Q: What does r2SCAN give for FeYO3 in R3m?
A: The net moment is 0.00 μB/formula unit.

Task: estimate the r2SCAN result for NaBO2 in P63/m.
Answer: net moment 0.00 μB/formula unit